PET-OMat-S (machine-learned potential) run on Cu2ZnTiS4 in I-4 finished: unit cell volume (16 atoms) = 308.0 Å³, volume per atom = 19.25 Å³
PBEsol run on MoPb2 in P6222 finished: unit cell volume = 193.4 Å³, number of formula units Z = 3, volume per atom = 21.49 Å³
HISS+SOC run on BaGa2Ge2 in I4/mmm finished: unit cell volume (10 atoms) = 234.5 Å³
PBEsol run on Ag5Mn2Sb in I4mm finished: unit cell volume (Z = 2) = 273.1 Å³
r2SCAN run on Ag6GeSO8 in I4_1/amd finished: unit cell volume (Z = 4) = 890.4 Å³
HSEsol run on Nb5Ge3 in I4/mcm finished: unit cell volume = 516.8 Å³, number of formula units Z = 4
r2SCAN run on YNbB4 in P6/mmm finished: unit cell volume (Z = 1) = 62.52 Å³
r2SCAN run on RhAl2 in Fm-3m finished: unit cell volume (12 atoms) = 197.8 Å³
r²SCAN+SOC run on BeCdGe2Bi4 in I-4 finished: unit cell volume (16 atoms) = 507.2 Å³
PBE+D3(BJ) run on Sn4C3Ge in P-43m finished: unit cell volume (Z = 1) = 154.2 Å³
r2SCAN run on W2Ru7Co3 in Pm (remark: doubtful) finished: unit cell volume (Z = 1) = 158.3 Å³
r2SCAN run on FePd3Au in Cmcm finished: unit cell volume (20 atoms) = 300.3 Å³
PBEsol run on Zr2Cd in I4/mmm finished: unit cell volume = 128.2 Å³, number of formula units Z = 2
r2SCAN run on Rb8Li8Mg7NiO16 in Cm finished: unit cell volume (Z = 2) = 1109 Å³, volume per atom = 13.86 Å³
HSE06 run on Ba2TlNbO6 in R-3 finished: unit cell volume (hexagonal axes) = 443.6 Å³, number of formula units Z = 3
PBE0 run on skutterudite CoAs3 finished: unit cell volume = 544.6 Å³, number of formula units Z = 8, volume per atom = 17.02 Å³
r2SCAN run on ScAu5Zn6 in Immm finished: unit cell volume = 386.2 Å³, number of formula units Z = 2, volume per atom = 16.09 Å³
PET-OMat-S (machine-learned potential) run on BaCa2Ti3O9 in Cmmm finished: unit cell volume = 366.2 Å³, number of formula units Z = 2, volume per atom = 12.21 Å³
r2SCAN run on Nb8V2Re4O7 in P4/mmm finished: unit cell volume = 273.6 Å³, number of formula units Z = 1
PET-OMat-S (machine-learned potential) run on Ba2Sr2In3GaAl4 in I4mm finished: unit cell volume = 716.5 Å³, number of formula units Z = 2, volume per atom = 29.85 Å³
SevenNet-0 (machine-learned potential) run on SiGeO4 in P-42_1m finished: unit cell volume = 106.0 Å³, number of formula units Z = 2
PET-OMAD-S (machine-learned potential) run on GaN in P63/mmc finished: unit cell volume = 38.55 Å³, number of atoms in the cell = 4, volume per atom = 9.637 Å³
PBE0 run on KTlLi4Nb2S8 in Pm finished: unit cell volume = 468.4 Å³, number of atoms in the cell = 16
SevenNet-l3i5 (machine-learned potential) run on LaInOSe2 in Aem2 finished: unit cell volume = 469.3 Å³, number of atoms in the cell = 20, volume per atom = 23.46 Å³